MoTi3CN3 in Pmm2
functional: DFT-r2SCAN
cell volume (8 atoms): 78.08 Å³

Ga3Sb2As in I-4m2
functional: revPBE
volume of the unit cell (12 atoms): 342.9 Å³

Co2Fe2Mn in P-1
functional: MACE-MPA-0 (machine-learned potential)
volume of the unit cell: 115.2 Å³
number of atoms in the cell: 10
volume per atom: 11.52 Å³

Hg6PbS7 in R3m
functional: DFT-PBE
volume of the conventional unit cell (hexagonal axes): 1184 Å³
number of formula units Z: 3
volume per atom: 28.20 Å³

Co2SeS3 in P212121
functional: DFT-r2SCAN
volume of the unit cell: 359.8 Å³
number of formula units Z: 4
volume per atom: 14.99 Å³

WZr8Sc3N12 in C2/m
functional: DFT-r2SCAN
unit cell volume (48 atoms): 560.6 Å³

Ga2S3 in R-3
functional: PET-MAD-S 1.6 (machine-learned potential)
unit-cell volume (hexagonal axes): 561.1 Å³
number of formula units Z: 6

MnTbLiN2 in P3m1
functional: DFT-r2SCAN
unit cell volume: 59.65 Å³
number of formula units Z: 1

AlGa2N2P in P3m1
functional: DFT-PBEsol
unit cell volume (Z = 1): 81.77 Å³

Ga2Cu2SSe3 in C2
functional: SevenNet-0 (machine-learned potential)
volume of the unit cell: 346.5 Å³
number of atoms in the cell: 16

Zn2Ti4O in Fd-3m
functional: DFT-r2SCAN
cell volume V (112 atoms): 1539 Å³

Au4Cd4Ti5Zr3 in Pm
functional: PET-OMat-S (machine-learned potential)
cell volume V: 308.2 Å³
number of formula units Z: 1
volume per atom: 19.26 Å³